Calculated properties

Formula  Symmetry  Theory  Result
KScGeCl6  P-31c, No. 163  HSE06  computed least direct gap 4.39 eV; computed band gap with spin-orbit coupling 4.39 eV
TaVRu2Sb2  Pm, No. 6  HSE06  computed least direct gap 1.34 eV; computed band gap with spin-orbit coupling 1.13 eV; computed least direct gap with spin-orbit coupling 1.21 eV
NiRuSbO6  Cmmm, No. 65  r2SCAN+U  computed least direct gap 0.80 eV
InZr3F13  P-3m1  HSE06  computed least direct gap 4.37 eV
ordered Mg0.75Zn0.25S  P-43m, No. 215  GW (G0W0 from r2SCAN)  computed least direct gap 4.94 eV; quasiparticle weight at valence top 0.78; quasiparticle weight at conduction bottom 0.82; computed band gap with spin-orbit coupling 4.91 eV; computed least direct gap with spin-orbit coupling 4.91 eV
CaYAgSe3  Cmcm  HSE06  computed least direct gap 2.37 eV; computed band gap with spin-orbit coupling 2.05 eV
SrNi6PtAl6O18  R-3, No. 148  HSE06  computed least direct gap 3.66 eV; density 5.86 g/cm³; energy above competing phases 86 meV/atom
Ce3CmZr4O14  R-3m, No. 166  HSE06  computed least direct gap 3.08 eV
K3Ac2BiO6  C2/m, No. 12  HSE06  computed least direct gap 4.62 eV; computed band gap with spin-orbit coupling 3.98 eV; computed least direct gap with spin-orbit coupling 4.05 eV
AlAsS3  C2/m, No. 12  HSE06  computed least direct gap 2.02 eV; computed band gap with spin-orbit coupling 1.99 eV
Ba3Al2P4  C2/c, No. 15  HSE06  computed least direct gap 1.76 eV; computed band gap with spin-orbit coupling 1.76 eV
Tl3BaMn2F9  P-3m1, No. 164  HSE06  computed least direct gap 3.94 eV; computed band gap with spin-orbit coupling 3.73 eV
VSbO2Cl  P2_1/m, No. 11  HSE06  computed least direct gap 2.42 eV; computed band gap with spin-orbit coupling 2.17 eV
CaGeO3 garnet  -  r²SCAN  computed least direct gap 3.51 eV
wolframite-type GaTaO4  -  HSE06  computed least direct gap 5.38 eV
KY(SeO3)2  Pnma, No. 62  HSE06  computed least direct gap 5.71 eV; computed band gap with spin-orbit coupling 5.71 eV
C4H4O4N2  P2_1/c, No. 14  HSE06  computed least direct gap 2.84 eV; computed band gap with spin-orbit coupling 2.84 eV
C36H24N6O8S4Zn2  P-1, No. 2  HSE06  computed least direct gap 3.84 eV; computed band gap with spin-orbit coupling 3.84 eV
FeN  Cmcm  r²SCAN  computed least direct gap 0.21 eV
Mn2SnO4  Imma, No. 74  HSE06  computed least direct gap 1.64 eV; computed band gap with spin-orbit coupling 1.32 eV
NaLiTa2O4  P-3m1  HSE06  computed least direct gap 2.71 eV
Cs3Pu3SnS8  R-3m, No. 166  HSE06  computed least direct gap 0.24 eV
NaFeP2O6F2  P2_1/c, No. 14  HSE06  computed least direct gap 4.08 eV
Cs2RbMnO4  Imm2, No. 44  HSE06  computed least direct gap 3.75 eV
MnBrF  Pmmn  HSE06  computed least direct gap 4.48 eV
BaSn2VCl8  P-1, No. 2  HSE06  computed least direct gap 3.26 eV; computed band gap with spin-orbit coupling 3.17 eV
LiNpBe2H8  P-3m1, No. 164  HSE06  computed least direct gap 2.53 eV
ThPaO4  Fd-3m, No. 227  HSE06  computed least direct gap 2.06 eV
C16H14F3N5O  P2_1, No. 4  HSE06  computed least direct gap 4.50 eV; computed band gap with spin-orbit coupling 4.47 eV
KLiBeF4  P63  HSE06  computed least direct gap 9.29 eV; computed band gap with spin-orbit coupling 9.20 eV
Cs3Ag(SeO4)2  P-3m1  HSE06  computed least direct gap 4.51 eV; computed band gap with spin-orbit coupling 4.37 eV
MnIn5Br8  R3m, No. 160  HSE06  computed least direct gap 1.27 eV